Computed values

In2Li2SiS6 [No. 9], at 600 K by r2SCAN → lattice thermal conductivity (a) 1.2 W/(m K), lattice thermal conductivity (b) 0.88 W/(m K), lattice thermal conductivity (c) 1.3 W/(m K)
Hf2WS2Se4 [No. 5] by r2SCAN+rVV10 → lowest optical phonon at the zone centre (negative if imaginary) 66.58 cm⁻¹
Ba4Si2Te5Se3 [P1] by r2SCAN+rVV10 and r2SCAN → hole Frohlich coupling 2.13, hole polaron binding 34 meV, hole polaron mass 1.0 m_e, mean longitudinal polar phonon 15 meV
Hf6C [No. 162] by r2SCAN → volume 20 Å³ per atom
CrV2O6 [Pc] by r2SCAN+U → magnetisation 0.52 T
Cm2H4Te [No. 166] by r2SCAN → energy above hull 10 meV/atom, cohesive energy 3.62 eV/atom, density 10.08 g/cm³, net moment 0.00 μB per formula unit, formation energy with spin-orbit coupling -0.868 eV/atom
C15 Ir2Pu, (Ir_Pu + Pu_Ir) defect complex, charge: 0 by r2SCAN → energy to exchange two nearby atoms 3.43 eV
W5Ti7 [No. 65], -1.5% biaxial strain in the (001) plane by PBEsol → density of states within about 0.4 eV of the Fermi level 1.369 states/eV per atom, energy relative to the unstrained cell 6.901 meV/atom, mean in-plane stress, positive in tension -4.231 GPa